BaTa<sub>2</sub>F<sub>11</sub> [No. 72] by r2SCAN → formation enthalpy -3.58 eV atom⁻¹
ordered Cd<sub>0.2</sub>Hg<sub>0.8</sub>Se<sub>0.6</sub>Te<sub>0.4</sub> [No. 44] by vdW-DF3-opt2 (remark: doubtful: it includes the strain energy of another functional's geometry) → formation enthalpy -0.17 eV atom⁻¹